DFT results

formula & symmetry & method & result \\
\hline
Ba2ReNiO6 & Fm-3m & PBEsol+U & unit cell volume (Z = 4) 512.9 Å³ \\
CsNO$_3$ & R3m, No. 160 & r2SCAN+rVV10 & volume of the conventional unit cell (hexagonal axes) 267.6 Å³; number of atoms in the cell 15 \\
CoHf$_4$P & P4/mcc, No. 124 & DFT (r2SCAN) & conventional cell volume 212.7 Å³; number of atoms in the cell 12; volume per atom 17.73 Å³ \\
TiSc$_4$O$_8$ & C2/m, No. 12 & DFT-PBEsol & cell volume V (Z = 2) 312.4 Å³; volume per atom 12.01 Å³ \\